Q: What does MACE-MPA-0 (machine-learned potential) give for CsScNb2O7 [P4/mmm]?
A: The unit-cell volume is 172.3 Å³ and the number of formula units Z is 1.

Task: estimate the r²SCAN result for Ba2Mg6In [C2/m].
Answer: unit-cell volume 547.7 Å³, number of atoms in the cell 18 and volume per atom 30.43 Å³

Task: estimate the r²SCAN+rVV10 result for YReC [C2/m].
Answer: unit-cell volume 187.3 Å³ and number of atoms in the cell 12

Q: What does PBEsol give for Nb2Ni [Fmmm]?
A: The unit-cell volume is 180.7 Å³ and the number of atoms in the cell is 12.